## MnCr₂Ti₃(PO₄)₆ [#1]
r²SCAN+U shifted to the HSE06 gap results
n(0): 1.86
optical dielectric constant: 3.46
n at 589 nm: 1.72
optical anisotropy Δn in the long-wavelength limit: 0.070
Δn at 589 nm: 0.332
photon energy at which the direct absorption coefficient reaches 1 μm⁻¹: 1.84 eV

## In₂GeTe [#122]
r²SCAN+rVV10 shifted to the HSE06 gap results
n(0): 3.62
optical dielectric constant: 13.1
n at 589 nm: 4.65
optical anisotropy Δn in the long-wavelength limit: 0.019
Δn at 589 nm: 0.156
photon energy at which the direct absorption coefficient reaches 1 μm⁻¹: 0.61 eV

## Rb6Si10O23 [P-62m]
r²SCAN shifted to the HSE06 gap results
n(0): 1.51
optical dielectric constant: 2.29
n at 589 nm: 1.52
optical anisotropy Δn in the long-wavelength limit: 0.010
Δn at 589 nm: 0.010
Abbe number: 72

## PmSeCl [#11]
r²SCAN+rVV10 shifted to the HSE06 gap results
n(0): 2.28
optical dielectric constant: 5.19
n at 589 nm: 2.40
optical anisotropy Δn in the long-wavelength limit: 0.188
Δn at 589 nm: 0.262
Abbe number: 13

## CuNbF6 [R-3]
r²SCAN shifted to the HSE06 gap results
n(0): 2.15
optical dielectric constant: 4.62
n at 589 nm: 3.92
optical anisotropy Δn in the long-wavelength limit: 0.119
Δn at 589 nm: 1.609
photon energy at which the direct absorption coefficient reaches 1 μm⁻¹: 1.96 eV

## PbB2O3F2 [P31m]
r²SCAN shifted to the HSE06 gap results
n(0): 1.79
optical dielectric constant: 3.21
n at 589 nm: 1.81
optical anisotropy Δn in the long-wavelength limit: 0.020
Δn at 589 nm: 0.022
Abbe number: 52

## Cs₂NbCl₅F [#107]
r²SCAN+rVV10 shifted to the HSE06 gap results
n(0): 1.75
optical dielectric constant: 3.06
n at 589 nm: 1.79
optical anisotropy Δn in the long-wavelength limit: 0.022
Δn at 589 nm: 0.027
photon energy at which the direct absorption coefficient reaches 1 μm⁻¹: 3.11 eV

## Ba₂ZnBi₂ [#72]
r²SCAN+rVV10 shifted to the HSE06 gap results
n(0): 3.49
optical dielectric constant: 12.2
n at 589 nm: 4.04
optical anisotropy Δn in the long-wavelength limit: 0.274
Δn at 589 nm: 0.599
photon energy at which the direct absorption coefficient reaches 1 μm⁻¹: 0.94 eV